Computed values

BaMg2Sn2 (#129); r2SCAN, for the best-conducting or the mean polarisation (remark: above a zero of ε1 at 0.98 eV that is too damped to count); lowest plasmon energy (best-conducting or mean polarization) 11.17 eV
ScAlO3 (P21/m); HSE06+BSE; lowest direct exciton binding energy 1.339 eV; first bright exciton energy E_X 5.743 eV; BSE refractive index at 589 nm 1.926
Pt4Ge2Bi3 (C2/m); DFT (r2SCAN); Bi 6s electron count per atom (filled states) 1.9; Bi 6s-band center vs. E_F (occupied states) -10.80 eV; Bi 6p electron count per atom (filled states) 2.9; Bi 6p-band center vs. E_F (occupied states) -3.22 eV
La2Cu2Al (#127); DFT (r2SCAN); Im ε_inter at ħω = 3 eV 11; Im ε_inter at ħω = 5 eV 6.0
Hf2SnSe5Te (#8); HSE06+D3(BJ); calculated largest gap near E_F 0.383 eV; calculated energy separation between the highest filled and lowest empty states 0.383 eV
Cd2SeTe(110)–TiN interface; r2SCAN with HSE06 band edges (remark: this method failed a lab check: a barrier's change between two contacts on one III–V crystal; this method failed a lab check: a barrier's change between two nitrides or other such compounds on Si or Ge); Schottky barrier Φ_n -0.0927 eV; Schottky barrier Φ_p 1.19 eV
CoMoTeO6 (#18); r2SCAN+U+rVV10; formation energy per atom -1.55 eV/atom
Ag2CdI4 (silver cadmium iodide) (#121), ε_biax = -2.4% in the (100) plane; PET-OMat-S (machine-learned potential); elastic strain energy 2.020 meV atom⁻¹; direction-averaged in-plane stress σ_ip (positive for tension) -0.334 GPa
Ga2TeSe2 (I41md), Te on Ga's site, in the growth that favours it most; r2SCAN+rVV10 with HSE06 band edges (remark: further charges may be stable; From another starting structure this defect rearranged the whole cell, so a lower form exists, its energies are upper limits, and its levels may be wrong); energy of formation for net charge +3 with the electron chemical potential at the VBM 1.41 eV; energy of formation for net charge +2 with the electron chemical potential at the VBM 1.26 eV; energy of formation for net charge +1 with the electron chemical potential at the VBM 1.14 eV; energy of formation for net charge 0 with the electron chemical potential at the VBM 1.71 eV; energy of formation for net charge -1 with the electron chemical potential at the VBM 2.85 eV; energy of formation for net charge -2 with the electron chemical potential at the VBM 4.72 eV
InGa6Al (P4/mmm); DFT (r2SCAN); DOS at E_F 0.36 per eV per atom
NH4CoPO4·H2O (#31); r2SCAN+U+rVV10; d_NN(H–O) 0.98 Å; d_NN(N–H) 1.03 Å; d_NN(P–O) 1.52 Å; d_NN(Co–O) 2.05 Å
SrTaO2N (strontium tantalum oxynitride) (#40); DFT (r2SCAN); B 187 GPa
ordered Zr0.5Ti2.5N2 (#12); DFT (r2SCAN); Im ε_inter at ħω = 3 eV 12; Im ε_inter at ħω = 5 eV 7.8
PbBi7O8Cl8 (#107); HSE06+D3; calculated bandgap 1.37 eV
Ca2AgGeSi2 (Fmmm); DFT (r2SCAN); principal component of the electric field gradient at the silver site 13.3 ×10²¹ V/m²; Ag-site field-gradient asymmetry parameter 0.32; principal component of the electric field gradient at the germanium site 4.28 ×10²¹ V/m²; Ge-site field-gradient asymmetry parameter 0.28; Ge NQCC (absolute value) 20.3 MHz; highest zero-field quadrupole resonance frequency of the Ge nuclei 3.36 MHz
rhenium mononitride in the tungsten carbide structure; DFT (r2SCAN); formation energy per atom 0.60 eV/atom
Ba2ZnSi2O7 (#15), substitutional Mn on the Zn site; r2SCAN with HSE06 band edges (remark: further charges may be stable); (+/2+) level relative to the valence band maximum 0.77 eV; (+/2+) level's depth below the conduction band minimum 5.14 eV; (0/+) level relative to the valence band maximum 2.23 eV; (0/+) level's depth below the conduction band minimum 3.68 eV
Gd0.5La1.5Sn2O7 (Fd-3m), random alloy; DFT (r2SCAN); average magnitude of the local Gd spin moment (atomic spheres) 6.84 μB
Fe5Co3 (R-3m); DFT (r2SCAN); iron 3d density of states at the Fermi energy per eV per iron atom 0.17; cobalt 3d density of states at the Fermi energy per eV per cobalt atom 0.16
YSc3Al8 (#156); DFT (r2SCAN); formation energy per atom -0.53 eV/atom
Y5Mg8Cu5 (#51); DFT (r2SCAN); d_NN(Mg–Cu) 2.67 Å; d_NN(Y–Cu) 2.96 Å
SrAs2O6 (P63/mcm); DFT (r2SCAN); Sr RMS displacement per axis at 0 K 0.039 Å; As RMS displacement per axis at 0 K 0.033 Å; O RMS displacement per axis at 0 K 0.052 Å
La3Mn2N6 (#139); DFT (r2SCAN); real permittivity ε′ at 633 nm 7.4; ε_2 at 633 nm 7.8
GeAsSe (C2/m); r2SCAN+rVV10; elastic stiffness C11 37.7 GPa; elastic stiffness C12 5.0 GPa; elastic stiffness C13 3.8 GPa; elastic stiffness C22 106 GPa; elastic stiffness C23 19.2 GPa; elastic stiffness C33 73.0 GPa